Simulation summary

According to DFT-r2SCAN, rhombohedral Rh3Cu5 (R-3m, #166) has an unscreened plasma frequency of 5.21 eV, a root-mean-square Fermi velocity of 3.96 ×10⁵ m/s, a product of electrical resistivity ρ and carrier mean free path λ of 7.87 ×10⁻¹⁶ Ω m², a lowest plasma frequency ωp of 4.82 eV, a maximum Drude plasma frequency of 5.39 eV and a ρλ product along the best axis of 7.70 ×10⁻¹⁶ Ω m².

According to DFT-r2SCAN, Y2Ru3Pt (R-3m) has an unscreened plasma frequency of 3.26 eV, a root-mean-square Fermi velocity of 3.83 ×10⁵ m/s, a product of electrical resistivity ρ and carrier mean free path λ of 19.9 ×10⁻¹⁶ Ω m², a lowest plasma frequency ωp of 1.67 eV, a maximum Drude plasma frequency of 3.81 eV and a ρλ product along the best axis of 14.7 ×10⁻¹⁶ Ω m².

At the DFT-r2SCAN level, orthorhombic LaScPt2 (Amm2, #38) shows an unscreened plasma frequency of 3.99 eV, a root-mean-square Fermi velocity of 4.68 ×10⁵ m/s, a product of electrical resistivity ρ and carrier mean free path λ of 15.7 ×10⁻¹⁶ Ω m², a lowest plasma frequency ωp of 2.75 eV, a maximum Drude plasma frequency of 4.59 eV and a ρλ product along the best axis of 12.5 ×10⁻¹⁶ Ω m².

According to DFT-r2SCAN, HfZrTiNi3PdAs4 (Pm) has an unscreened plasma frequency of 0.91 eV, a root-mean-square Fermi velocity of 2.23 ×10⁵ m/s, a product of electrical resistivity ρ and carrier mean free path λ of 139 ×10⁻¹⁶ Ω m², a lowest plasma frequency ωp of 0.64 eV, a maximum Drude plasma frequency of 1.16 eV and a ρλ product along the best axis of 87.1 ×10⁻¹⁶ Ω m².

At the DFT-r2SCAN level, tetragonal YMg4Pd15 (P4/mmm, #123) shows an unscreened plasma frequency of 4.34 eV, a root-mean-square Fermi velocity of 3.56 ×10⁵ m/s, a product of electrical resistivity ρ and carrier mean free path λ of 11.8 ×10⁻¹⁶ Ω m², a lowest plasma frequency ωp of 3.65 eV, a maximum Drude plasma frequency of 4.64 eV and a ρλ product along the best axis of 10.6 ×10⁻¹⁶ Ω m².

According to DFT-r2SCAN, monoclinic Pd8PtAl2 (C2/m, #12) has an unscreened plasma frequency of 3.20 eV, a root-mean-square Fermi velocity of 2.67 ×10⁵ m/s, a product of electrical resistivity ρ and carrier mean free path λ of 16.2 ×10⁻¹⁶ Ω m², a lowest plasma frequency ωp of 2.87 eV, a maximum Drude plasma frequency of 3.52 eV and a ρλ product along the best axis of 13.5 ×10⁻¹⁶ Ω m².

According to DFT-r2SCAN, cubic TiCoRhSi (F-43m, #216) has an unscreened plasma frequency of 0.82 eV, a root-mean-square Fermi velocity of 1.69 ×10⁵ m/s, a product of electrical resistivity ρ and carrier mean free path λ of 133 ×10⁻¹⁶ Ω m² and a spin polarisation of the current of 100 %.

At the DFT-r2SCAN level, tetragonal SrNbO3 (P4/mbm, #127) shows an unscreened plasma frequency of 4.67 eV, a root-mean-square Fermi velocity of 6.50 ×10⁵ m/s, a product of electrical resistivity ρ and carrier mean free path λ of 14.9 ×10⁻¹⁶ Ω m², a lowest plasma frequency ωp of 4.57 eV, a maximum Drude plasma frequency of 4.87 eV and a ρλ product along the best axis of 13.9 ×10⁻¹⁶ Ω m².

According to DFT-r2SCAN, tetragonal Mg4IrPd3 (P4/mmm, #123) has an unscreened plasma frequency of 5.37 eV, a root-mean-square Fermi velocity of 7.90 ×10⁵ m/s, a product of electrical resistivity ρ and carrier mean free path λ of 14.5 ×10⁻¹⁶ Ω m², a lowest plasma frequency ωp of 5.18 eV, a maximum Drude plasma frequency of 5.46 eV and a ρλ product along the best axis of 13.2 ×10⁻¹⁶ Ω m².

At the DFT-r2SCAN level, Ca2Pt2Ga (Immm) shows an unscreened plasma frequency of 4.33 eV, a root-mean-square Fermi velocity of 6.05 ×10⁵ m/s, a product of electrical resistivity ρ and carrier mean free path λ of 17.6 ×10⁻¹⁶ Ω m², a lowest plasma frequency ωp of 2.78 eV, a maximum Drude plasma frequency of 6.28 eV and a ρλ product along the best axis of 9.88 ×10⁻¹⁶ Ω m².

At the DFT-r2SCAN level, Ti2Pd3Pt (Cmmm) shows an unscreened plasma frequency of 3.44 eV, a root-mean-square Fermi velocity of 3.82 ×10⁵ m/s, a product of electrical resistivity ρ and carrier mean free path λ of 18.1 ×10⁻¹⁶ Ω m², a lowest plasma frequency ωp of 2.80 eV, a maximum Drude plasma frequency of 4.22 eV and a ρλ product along the best axis of 12.4 ×10⁻¹⁶ Ω m².

According to r²SCAN+rVV10, orthorhombic TlAg5Te4 (Immm, #71) has an unscreened plasma frequency of 2.78 eV, a root-mean-square Fermi velocity of 4.90 ×10⁵ m/s, a product of electrical resistivity ρ and carrier mean free path λ of 35.1 ×10⁻¹⁶ Ω m², a lowest plasma frequency ωp of 1.63 eV, a maximum Drude plasma frequency of 3.52 eV and a ρλ product along the best axis of 23.7 ×10⁻¹⁶ Ω m².

At the r²SCAN+U level, MnSb3(PO4)4 (Pm) shows an unscreened plasma frequency of 1.13 eV, a root-mean-square Fermi velocity of 2.01 ×10⁵ m/s, a product of electrical resistivity ρ and carrier mean free path λ of 85.9 ×10⁻¹⁶ Ω m², a lowest plasma frequency ωp of 0.16 eV, a maximum Drude plasma frequency of 1.89 eV and a ρλ product along the best axis of 31.7 ×10⁻¹⁶ Ω m².

According to DFT-r2SCAN, monoclinic Cu2Au8Sn (C2/m, #12) has an unscreened plasma frequency of 6.28 eV, a root-mean-square Fermi velocity of 9.68 ×10⁵ m/s, a product of electrical resistivity ρ and carrier mean free path λ of 12.7 ×10⁻¹⁶ Ω m², a lowest plasma frequency ωp of 6.08 eV, a maximum Drude plasma frequency of 6.45 eV and a ρλ product along the best axis of 12.2 ×10⁻¹⁶ Ω m².

According to DFT-r2SCAN, monoclinic La8Co3Ni2 (C2/m, #12) has an unscreened plasma frequency of 2.23 eV, a root-mean-square Fermi velocity of 2.59 ×10⁵ m/s, a product of electrical resistivity ρ and carrier mean free path λ of 27.9 ×10⁻¹⁶ Ω m², a lowest plasma frequency ωp of 2.08 eV, a maximum Drude plasma frequency of 2.35 eV and a ρλ product along the best axis of 24.7 ×10⁻¹⁶ Ω m².

At the r²SCAN+rVV10 level, rhombohedral Y8P3Te4Se (R-3m, #166) shows an unscreened plasma frequency of 3.13 eV, a root-mean-square Fermi velocity of 5.22 ×10⁵ m/s, a product of electrical resistivity ρ and carrier mean free path λ of 28.3 ×10⁻¹⁶ Ω m², a lowest plasma frequency ωp of 2.11 eV, a maximum Drude plasma frequency of 3.53 eV and a ρλ product along the best axis of 22.7 ×10⁻¹⁶ Ω m².

According to DFT-r2SCAN, orthorhombic Sc3Ga3Si (Imm2, #44) has an unscreened plasma frequency of 3.28 eV, a root-mean-square Fermi velocity of 3.79 ×10⁵ m/s, a product of electrical resistivity ρ and carrier mean free path λ of 18.5 ×10⁻¹⁶ Ω m², a lowest plasma frequency ωp of 2.94 eV, a maximum Drude plasma frequency of 3.76 eV and a ρλ product along the best axis of 14.3 ×10⁻¹⁶ Ω m².

At the DFT-r2SCAN level, CaGaAl (C2/m) shows an unscreened plasma frequency of 3.28 eV, a root-mean-square Fermi velocity of 5.75 ×10⁵ m/s, a product of electrical resistivity ρ and carrier mean free path λ of 27.6 ×10⁻¹⁶ Ω m², a lowest plasma frequency ωp of 2.64 eV, a maximum Drude plasma frequency of 3.66 eV and a ρλ product along the best axis of 22.2 ×10⁻¹⁶ Ω m².

According to DFT-r2SCAN, Zr3Nb3Ru10B4 (Amm2) has an unscreened plasma frequency of 2.33 eV, a root-mean-square Fermi velocity of 3.68 ×10⁵ m/s, a product of electrical resistivity ρ and carrier mean free path λ of 35.0 ×10⁻¹⁶ Ω m², a lowest plasma frequency ωp of 2.04 eV, a maximum Drude plasma frequency of 2.80 eV and a ρλ product along the best axis of 23.0 ×10⁻¹⁶ Ω m².

According to DFT-r2SCAN, tetragonal NiPdS2 (P-4m2, #115) has an unscreened plasma frequency of 0.50 eV, a root-mean-square Fermi velocity of 1.21 ×10⁵ m/s, a product of electrical resistivity ρ and carrier mean free path λ of 276 ×10⁻¹⁶ Ω m², a lowest plasma frequency ωp of 0.50 eV, a maximum Drude plasma frequency of 0.51 eV and a ρλ product along the best axis of 272 ×10⁻¹⁶ Ω m².

At the r²SCAN+rVV10 level, hexagonal TaNbS4 (P-6m2, #187) shows an unscreened plasma frequency of 1.98 eV, a root-mean-square Fermi velocity of 2.65 ×10⁵ m/s, a product of electrical resistivity ρ and carrier mean free path λ of 37.6 ×10⁻¹⁶ Ω m², a lowest plasma frequency ωp of 1.09 eV, a maximum Drude plasma frequency of 2.29 eV and a ρλ product along the best axis of 29.5 ×10⁻¹⁶ Ω m².

At the r²SCAN+rVV10 level, Sr2RhBiN (P4/mmm) shows an unscreened plasma frequency of 3.72 eV, a root-mean-square Fermi velocity of 4.89 ×10⁵ m/s, a product of electrical resistivity ρ and carrier mean free path λ of 20.5 ×10⁻¹⁶ Ω m², a lowest plasma frequency ωp of 2.75 eV, a maximum Drude plasma frequency of 5.13 eV and a ρλ product along the best axis of 11.8 ×10⁻¹⁶ Ω m².

At the DFT-r2SCAN level, cubic Y12Co6In (Im-3, #204) shows an unscreened plasma frequency of 1.23 eV, a root-mean-square Fermi velocity of 1.41 ×10⁵ m/s, a product of electrical resistivity ρ and carrier mean free path λ of 50.3 ×10⁻¹⁶ Ω m² and a spin polarisation of the current of -29 %.

At the DFT-r2SCAN level, Sr3CuAg3 (C2/m) shows an unscreened plasma frequency of 3.45 eV, a root-mean-square Fermi velocity of 4.79 ×10⁵ m/s, a product of electrical resistivity ρ and carrier mean free path λ of 22.4 ×10⁻¹⁶ Ω m², a lowest plasma frequency ωp of 3.06 eV, a maximum Drude plasma frequency of 4.04 eV and a ρλ product along the best axis of 18.1 ×10⁻¹⁶ Ω m².